{"compound": "Ba2SrMoO6", "space_group": "R-3", "method": "HSE06", "net magnetic moment [μB/atom]": 0.0}
{"compound": "Mg3Pd2AuH3", "space_group": "Pmmm", "method": "r2SCAN, Reuss's bound at 300 K", "Reuss bulk modulus at 300 K by r2SCAN [GPa]": 82}
{"compound": "NaMnP", "space_group": "P4/nmm", "method": "r2SCAN+rVV10", "density [g/cm³]": 3.27, "energy above competing phases [meV/atom]": -145, "cohesive energy [eV/atom]": 3.41, "experiment": "density 3.13 g/cm³ (Cu2Sb type, measured density)"}
{"compound": "BiSbS3", "space_group": "R3m", "system": "nanosheet, layer count 2", "method": "LDA", "cleavage energy [J/m2]": 0.3}